Formula	Space group	Functional	K0 [GPa]
MnPd4In	P2/m	DFT-r2SCAN	150